Calculated properties

Compound & Symmetry & System & Theory & Remark & Result \\
\hline
hexagonal YMnCo4 & #187 & (10-11)-oriented surface & r²SCAN & - & surface energy 2.1 J/m^2 \\
monoclinic K2CeYS4 & #10 & - & r²SCAN+rVV10 & - & saturation magnetisation μ_0M_s 0.054 T \\
Hf2TaWSi2 & P21/m & 4 + 4 superlattice & r²SCAN & - & ΔEf -0.7 eV per atom \\
Bi2GeSe4 & R-3m & - & r²SCAN + spin-orbit coupling & The undoped crystal's own electrons and holes change the coefficient by 10 μV/K or more up to 10¹⁹ per cm³ at 600 K and up to 10²⁰ at 900 K, and the second set's often at heavier doping and lower temperature too. Those values hang on the gap, and on giving electrons and holes the same relaxation time. r2SCAN usually makes a gap too narrow. HSE06 gives these bands a gap of 0.33 eV & Seebeck coefficient at zero doping and T = 300 K -65 μV/K; Seebeck coefficient at zero doping and T = 600 K 15 μV/K; Seebeck coefficient at zero doping and T = 900 K 41 μV/K \\
ScNiBi (110) on InP (110) & - & - & r²SCAN+rVV10 & - & ideal work of separation (W_sep) 2.00 J/m^2; minimum atom–atom distance between film and substrate 2.22 Å; dipole potential step across the interface -0.114 eV \\
monoclinic C10H10Br2Cl4N2O2U & #12 & - & HSE06 & - & calculated direct gap Eg^dir 4.32 eV; calculated Eg^SOC 3.98 eV; calculated Eg^dir (with SOC) 4.02 eV \\
cubic CaScIn2 & #225 & - & r²SCAN & - & Ca-3d N(EF) per eV per Ca atom 0.35; Sc-3d N(EF) per eV per Sc atom 0.95; In-5s N(EF) per eV per In atom 0.028; In-5p N(EF) per eV per In atom 0.29 \\
monoclinic ThTaMoO6 & #7 & - & r²SCAN+U+rVV10 & - & magnetic moment 0.0 μB/atom \\
tetragonal Ca3Ni4B4N3 & #139 & - & r²SCAN & - & modulus of rigidity 83.6 GPa; Young's modulus 212 GPa; Poisson's coefficient ν 0.27; ρ 4.69 g/cc; bulk modulus of elasticity 152 GPa; universal elastic anisotropy (AU) 0.52 \\
amorphous Ta2O5 & - & Si on O's site, mean over sites & HSE06 & this method failed its lab check; a learned potential made the glass; only 3 of 6 sites gave a value & effective on-site correlation energy U at charge +1 -0.21 eV \\
tetragonal MgCd4Se5 & #82 & Cd_i defect & HSE06 & further charges may be stable & (2+/1+) level relative to the valence band maximum 1.84 eV; (2+/1+) level's depth below the conduction band minimum 0.10 eV; (1+/0) level relative to the valence band maximum 1.92 eV; (1+/0) level's depth below the conduction band minimum 0.02 eV \\
rhombohedral Ag4Sn2Se5 & #166 & - & r²SCAN+rVV10 & - & principal EFG component Vzz at the Sn site 0.66 ×10²¹ V/m²; EFG asymmetry parameter η at the Sn site 0.00 \\